formula & symmetry & functional & result \\
\hline
monoclinic CuO (copper monoxide) & C2/c & r2SCAN+U+rVV10 & cell volume V 624.6 Å³; number of atoms in the cell 64 \\
orthorhombic ErSeO3Cl & Pnma & SevenNet-l3i5 (machine-learned potential) & volume of the conventional unit cell (Z = 4) 453.6 Å³; volume per atom 18.90 Å³ \\
tetragonal Ba3Ge4 & P42/mnm & DFT-PBEsol & cell volume (Z = 4) 832.4 Å³ \\
cubic UPt4Sn & F-43m & DFT-PBEsol & conventional cell volume (Z = 4) 429.8 Å³ \\
orthorhombic Ta3Al2Si4 & Fddd & DFT-r2SCAN & conventional cell volume (Z = 8) 1078 Å³ \\
monoclinic Sr3Si2As4 & C2/c & r2SCAN+rVV10 & unit cell volume (Z = 4) 962.3 Å³; volume per atom 26.73 Å³ \\
trigonal In15RhGe16Te48 & P312 & r2SCAN+rVV10 & unit-cell volume 2530 Å³; number of formula units Z 1; volume per atom 31.63 Å³ \\
tetragonal RuPtAl2 & P4/mmm & HSEsol & unit-cell volume (Z = 1) 53.04 Å³ \\
monoclinic Ca3Sn2PbTe6 & C2/m & SCAN & volume of the conventional unit cell (Z = 2) 784.3 Å³; volume per atom 32.68 Å³ \\
orthorhombic Mn2CoB2 & Cmmm & r2SCAN+rVV10 & unit cell volume 91.04 Å³; number of formula units Z 2 \\
rhombohedral ScSbSe2Te & R3m & PBE+D3(BJ) & volume of the conventional unit cell (hexagonal axes, 15 atoms) 392.2 Å³ \\
cubic VW & Pm-3m & BEEF-vdW & conventional cell volume 29.36 Å³; number of atoms in the cell 2; volume per atom 14.68 Å³ \\
K3Sn5Cl3F10 & Cmcm & r2SCAN+rVV10 & conventional cell volume (Z = 4) 1644 Å³ \\
trigonal CsPbInCl6 & P312 & DFT (LDA) & unit-cell volume (Z = 1) 301.5 Å³ \\
trigonal Ga6P2AsSb3 & P3m1 & DFT-r2SCAN & conventional cell volume (Z = 1) 298.3 Å³; volume per atom 24.86 Å³ \\
CdSnAs2 & P-4m2 & DFT-r2SCAN & unit cell volume 113.4 Å³; number of formula units Z 1 \\
rhombohedral Co3CuGa4 & R3 & r2SCAN+rVV10 & cell volume (hexagonal axes) 296.4 Å³; number of atoms in the cell 24; volume per atom 12.35 Å³ \\
ZnY2ScC & P4/mmm & PET-MAD-S 1.6 (machine-learned potential) & cell volume (5 atoms) 107.5 Å³ \\
hexagonal WMoTe4 & P-6m2 & rev-vdW-DF2 & unit cell volume 152.4 Å³; number of formula units Z 1 \\
orthorhombic Sr2IrRhN2 & Pmmm & DFT (LDA) & unit-cell volume 105.9 Å³; number of formula units Z 1; volume per atom 17.65 Å³ \\
In4ScAlAs5N & P3m1 & DFT-r2SCAN & volume of the conventional unit cell 302.1 Å³; number of atoms in the cell 12 \\
rhombohedral ZnBe2N2 & R3m & DFT-r2SCAN & unit cell volume (hexagonal axes) 122.5 Å³; number of formula units Z 3 \\
monoclinic AsPSe3 & P21/c & r2SCAN+rVV10 & volume of the unit cell 514.4 Å³; number of formula units Z 4 \\
cubic ErP (erbium monophosphide) & Fm-3m & DFT-r2SCAN & unit cell volume (8 atoms) 175.9 Å³ \\